Calculated properties

## tetragonal Pt6NiTi (space group #123), double counting: fixed, bands: r2scan, kelvin: 600
r2SCAN+DMFT at 600 K with a fixed double counting, paramagnetic results
DMFT bandgap Eg in the PM phase: 0.0 eV
mass renormalisation factor within DMFT: 1.41
Sommerfeld coefficient γ per formula unit from DMFT: 26.1 mJ/(mol K²)
DMFT long-time local moment along one axis in the paramagnetic state, maximum over sites: 0.43 μB
largest equal-time local moment ⟨m_z²⟩^(1/2) from dynamical mean-field theory (DMFT): 1.53 μB

## LaMo2O6 (space group P21)
r2SCAN+U results
net magnetic moment per magnetic atom with unconstrained spin directions: 0.00 μB

## trigonal BaCsB3O6 (space group #150), B monovacancy (VB), site 6g at 0.2 0.58 0.71
r2SCAN with HSE06 band edges results
(0/+1) charge transition level above the VBM: 1.97 eV
(0/+1) charge transition level below the CBM: 3.70 eV
(-1/0) charge transition level above the VBM: 2.58 eV
(-1/0) charge transition level below the CBM: 3.08 eV
(-2/-1) charge transition level above the VBM: 3.42 eV
(-2/-1) charge transition level below the CBM: 2.25 eV

## ThPd2Si2 (space group I4/mmm)
PBEsol + spin-orbit coupling results
phonon energy ħω below which 50% of the resistivity ρ(77 K) arises: 12 meV

## cubic GaCuNi2 (space group #225)
r²SCAN results
cell volume per atom: 11.3 A^3/atom

## rhombohedral InZnAsTe (space group #160), temperature: 300
r2SCAN+rVV10 results
κL along the highest-κ direction at 300 K (r2SCAN, BTE): 13.15 W/m-K
isotopically pure average lattice thermal conductivity at 300 K (r2SCAN, BTE): 12.60 W/m-K
four-phonon contribution to the total scattering rate of heat-carrying phonons at 300 K (BTE, r2SCAN): 16.0 %
κ-weighted median phonon MFP (r2SCAN, BTE, 300 K): 197.7 nm
BTE-calculated LTC along the a axis at 300 K using r2SCAN: 13.15 W/m-K
lattice thermal cond. κ_latt ∥ b (T = 300 K, r2SCAN, Boltzmann eq.): 13.15 W/m-K

## NbBS (space group R-3m), on the lattice of NbBSe
r2SCAN+D3(BJ) results
average DOS within approximately ±0.2 eV of the Fermi level: 0.177 states/eV per atom

## rhombohedral CrGaTe3 (space group #148)
r2SCAN+rVV10 results
remark: the magnetic order is undecided
net magnetic moment μ: 0.60 μB per atom

## tetragonal Cd2NiCo (space group #123)
DFT-LDA results
lowest Γ-point phonon frequency excluding acoustic modes (imaginary reported as negative): 54.37 cm⁻¹

## monoclinic HgKCsBr4 (space group #11)
r2SCAN+rVV10 results
cell volume per atom: 36.9 A^3/atom

## monoclinic WCoBaO6 (space group #5)
r2SCAN+U results
me* along b: 10 m₀
electron eff. mass (3° off the (100) normal): 10 m₀

## monoclinic VNb2C2 (space group #12)
anisotropic Eliashberg theory in r2SCAN results
anisotropic Eliashberg Tc (r2SCAN): 0.3 K

## rhombohedral CrFeAg2Se4 (space group #160)
r²SCAN results
bulk modulus B0: 66 GPa

## Pd2AuGa (space group P4/mmm)
r²SCAN results
absorption cross section per particle volume (C_abs/V) for a small sphere immersed in water, 400 to 700 nm: 14 μm²/μm³
absorption cross section per particle volume (C_abs/V) for a small sphere immersed in water, 700 to 1350 nm: 2.4 μm²/μm³

## orthorhombic Sn3Rh4La2 (space group #64)
r²SCAN results
cell volume per atom: 20.6 A^3/atom

## tetragonal Cr5B2P (space group #140)
r²SCAN results
imaginary relative permittivity (2nk) at 633 nm: 25

## orthorhombic Zr3S4 (space group #65)
r²SCAN results
hyperbolic bandwidth: 0.00 eV
average interband dielectric loss factor ε″ over the 800–2500 nm band: 20

## orthorhombic Ga2S3 (space group #36), at 600 K
r2SCAN+rVV10 results
100 × F_cubic/F_harmonic at classical thermal displacements: 23
percentage contribution of four-phonon processes to the scattering of heat-carrying phonons: 12
tunnelling contribution as a percentage of thermal conductivity: 16

## G-type Ce2Si2O7
r2SCAN+U results
elastic tensor component C11: 136 GPa
elastic tensor component C12: 54.9 GPa
elastic tensor component C13: 47.3 GPa
elastic tensor component C22: 155 GPa
elastic tensor component C23: 76.4 GPa
elastic tensor component C33: 170 GPa

## tetragonal Al7Rh (space group #123)
HSE results
cell volume per atom: 15.3 A^3/atom

## hexagonal Ni2Fe(10-10) surface (space group #189), 11.7 Å film
HSE results
remark: doubtful: the cells may be in different spin or electronic states, so their differences needn't come from the stated change
net magnetic moment μ: 1.55 μB per atom

## a-(HfO2)0.485(Ta2O5)0.212(BaO)0.303
r2SCAN+rVV10 results
remark: a learned potential made the glass
specific heat capacity in the harmonic approximation at 500 K: 0.327 J/g·K
specific heat capacity in the harmonic approximation at 600 K: 0.338 J/g·K

## trigonal AlGaMo(0001) surface (space group #153)
RPBE results
C adsorption energy (RPBE): 2.08 eV

## TbZnPO (space group R-3m)
r²SCAN results
EFG tensor eigenvalue Vzz for Zn: 3.51 ×10²¹ V/m²
asymmetry parameter of the electric field gradient at Zn: 0.00
magnitude of e²qQ/h at the Zn site: 10.4 MHz
highest Zn NQR frequency: 3.11 MHz
EFG tensor eigenvalue Vzz for P: 0.62 ×10²¹ V/m²
asymmetry parameter of the electric field gradient at P: 0.00